First-principles data

| Formula | Space group | Case | Functional | Remark | Result |
|---|---|---|---|---|---|
| S8 V9 | P1 | - | r²SCAN+U and HSE06 | signs depend on the cell's orientation | piezoelectric charge constant (d<sub>11</sub>) 3.8 pC/N; piezoelectric charge constant (d<sub>12</sub>) -2.1 pC/N; piezoelectric charge constant (d<sub>13</sub>) -1.1 pC/N; piezoelectric charge constant (d<sub>14</sub>) 12.5 pC/N; piezoelectric charge constant (d<sub>15</sub>) -13.1 pC/N; piezoelectric charge constant (d<sub>16</sub>) -6.1 pC/N |
| F1 Pt1 Se2 | P-1 | at 300 K | r²SCAN+rVV10 | - | κ<sub>L</sub> along a 4.8 W/mK; κ<sub>ph</sub> ∥ b 6.3 W/mK; phonon thermal conductivity parallel to c 1.1 W/mK |
| Cr2 Ge1 V1 | Ama2 | - | r2SCAN | - | magnitude of the Ge quadrupole coupling constant 7.46 MHz; highest-frequency Ge NQR line 1.24 MHz |
| Ag1 Cr2 N1 | Pmmn | - | PBEsol | not the ground state | formation energy per atom -0.15 eV/atom |
| Cs1 K2 S2 Tl1 | Pmn2<sub>1</sub> | - | SCAN | - | cell volume per atom 32.3 Å³ per atom |
| Ta14 W1 | P4<sub>2</sub>/mnm | - | r2SCAN | - | avg. Bader vol. (Ta) 18.1 Å3; avg. Bader vol. (W) 21.2 Å3 |
| Au2 Ca1 Zn3 | C2/m | - | r2SCAN | - | theoretical band gap including spin-orbit coupling 0.00 eV |
| As2 O8 Zn3 | C2/c | - | r2SCAN | - | bulk/shear modulus ratio 1.38; speed of longitudinal sound waves 3.22 km s⁻¹; transverse acoustic velocity 1.95 km s⁻¹; Debye sound velocity v<sub>D</sub> 2.16 km s⁻¹; Debye temperature θ<sub>D</sub> 271 K; glass limit of κ<sub>lat</sub> 0.70 W/mK |
| Cu1 Ta3 Zn2 | P4/mmm | - | r2SCAN | - | softest optical mode frequency at q = 0 (negative if unstable) 79.50 1/cm |
| (100)-oriented Eu1 Pr5 surface | Cmmm | - | r2SCAN | - | work function 2.72 eV |
| F2 Ge1 O1 Sn1 | C2/m | - | r²SCAN+rVV10 | - | conduction-band effective mass along b 0.87 mₑ; electron effective mass m<sub>e</sub>* at 18° from c 0.98 mₑ; electron effective mass at 18° from the normal to the bc plane 3.4 mₑ |
| O8 Sr1 Te2 U1 | C2/m | - | r²SCAN+rVV10 | - | hole band mass in a direction inclined at 2° to [100] 1.1 mₑ; m<sub>h</sub>* (2° from c*) 4.5 mₑ; hole effective mass along [010] 5.0 mₑ |